formula	functional	remark	result
Sn (100)/ML PbI2 junction	r²SCAN+rVV10 with HSE06 band edges	this method failed a lab check: a barrier's change between two contacts, against spectra	p-type Schottky barrier 2.65 eV
amorphous HfO2 covered by crystalline VW, with 4.5 interfacial O atoms per nm²	r²SCAN with HSE06 band edges	a learned potential made the glass; doubtful	p-type Schottky barrier 4.004 eV
amorphous HfO2 covered by crystalline CuTc, with 2 interfacial O atoms per nm²	r²SCAN with HSE06 band edges	a learned potential made the glass; doubtful	p-type Schottky barrier 3.288 eV
amorphous Al2O3 covered by HfNi	r²SCAN with HSE06 band edges	a learned potential made the glass; doubtful	p-type Schottky barrier 4.56 eV
Sc (0001)/ML BiOBr junction	r²SCAN+rVV10 with HSE06 band edges	this method failed a lab check: a barrier's change between two contacts, against spectra	p-type Schottky barrier 3.891 eV
amorphous Nb2Si2O9/Ge interface	r²SCAN with hybrid band edges	a learned potential made the glass; this method failed its lab check	VBO (semiconductor − the insulator) 4.638 eV
IrTc on amorphous Al2O3	r²SCAN with HSE06 band edges	a learned potential made the glass; doubtful	p-type Schottky barrier 3.804 eV
Bi/Cd2SeTe (001) Schottky contact	r²SCAN with HSE06 band edges	this method failed a lab check: a barrier's change between two contacts on one III–V crystal; this method failed a lab check: a barrier's change between two nitrides or other such compounds on Si or Ge	p-type Schottky barrier 0.69 eV
amorphous Al2O3 covered by Ti3Ru	r²SCAN with HSE06 band edges	a learned potential made the glass; doubtful	p-type Schottky barrier 4.70 eV
amorphous HfO2 covered by crystalline ReRu, with 4.5 interfacial O atoms per nm²	r²SCAN with HSE06 band edges	a learned potential made the glass; doubtful	p-type Schottky barrier 3.081 eV
amorphous ZrO2 covered by NbPd	r²SCAN with HSE06 band edges	a learned potential made the glass; doubtful	p-type Schottky barrier 3.84 eV
amorphous HfO2 covered by Ir3Ag	r²SCAN with HSE06 band edges	a learned potential made the glass; doubtful	p-type Schottky barrier 3.49 eV
Pnma PtSi(100) on I4mm Pb2ZrTiO6(110) [perovskite (100)]	r²SCAN+rVV10 with HSE06 band edges	this method failed a lab check: a barrier's change between two metals on one substrate	p-type Schottky barrier 2.73 eV
Nb (110)/ML BiOBr junction	r²SCAN+rVV10 with HSE06 band edges	this method failed a lab check: a barrier's change between two contacts, against spectra	p-type Schottky barrier 3.76 eV
AgMo on amorphous ZrO2	r²SCAN with HSE06 band edges	a learned potential made the glass; doubtful	p-type Schottky barrier 3.91 eV
amorphous ZrO2 covered by W3Ni	r²SCAN with HSE06 band edges	a learned potential made the glass; doubtful	p-type Schottky barrier 3.79 eV
amorphous ZrO2 covered by crystalline NbTaN2	r²SCAN with HSE06 band edges	a learned potential made the glass; doubtful	p-type Schottky barrier 3.229 eV
amorphous HfO2 covered by crystalline Hf	r²SCAN with HSE06 band edges	a learned potential made the glass; doubtful	p-type Schottky barrier 4.272 eV
NbC (100)/ML BiOI junction	r²SCAN+rVV10 with HSE06 band edges	this method failed a lab check: a barrier's change between two contacts, against spectra	p-type Schottky barrier 2.63 eV
amorphous Si0.8Y0.2O1.9 on GaN	r²SCAN with hybrid band edges	a learned potential made the glass	VBO (semiconductor − the insulator) 1.89 eV
CrPt on amorphous ZrO2	r²SCAN with HSE06 band edges	a learned potential made the glass; doubtful	p-type Schottky barrier 3.498 eV
Mo/AlGaAs2 (110) Schottky contact	r²SCAN with HSE06 band edges	this method failed a lab check: a barrier's change between two contacts on one III–V crystal; this method failed a lab check: a barrier's change between two nitrides or other such compounds on Si or Ge	p-type Schottky barrier 1.08 eV
amorphous HfO2 covered by Tc3Ru	r²SCAN with HSE06 band edges	a learned potential made the glass; doubtful	p-type Schottky barrier 3.702 eV
amorphous ZrO2 covered by crystalline Hf3Ta, with 2 interfacial O atoms per nm²	r²SCAN with HSE06 band edges	a learned potential made the glass; doubtful	p-type Schottky barrier 4.291 eV
amorphous P0.8Ta0.2O2.5/4H-SiC interface	r²SCAN with hybrid band edges	a learned potential made the glass	VBO (semiconductor − the insulator) 1.197 eV
HfPd on amorphous ZrO2	r²SCAN with HSE06 band edges	a learned potential made the glass; doubtful	p-type Schottky barrier 4.13 eV
monolayer BiOBr on NbS2	r²SCAN+rVV10 with HSE06 band edges	this method failed a lab check: a barrier's change between two contacts, against spectra	p-type Schottky barrier 1.771 eV
amorphous HfO2 covered by Ta3Ir	r²SCAN with HSE06 band edges	a learned potential made the glass; doubtful	p-type Schottky barrier 4.104 eV
amorphous HfO2 covered by crystalline CrTa, with 7 interfacial O atoms per nm²	r²SCAN with HSE06 band edges	a learned potential made the glass; doubtful	p-type Schottky barrier 3.715 eV
amorphous La2Sn2O7 on GaN	r²SCAN with hybrid band edges	a learned potential made the glass	VBO (semiconductor − the insulator) 1.21 eV
amorphous HfO2 covered by RhTa	r²SCAN with HSE06 band edges	a learned potential made the glass; doubtful	p-type Schottky barrier 3.91 eV
amorphous Al2O3 covered by largely disordered ZnZr, with 4.5 interfacial O atoms per nm²	r²SCAN with HSE06 band edges	a learned potential made the glass; doubtful	p-type Schottky barrier 4.781 eV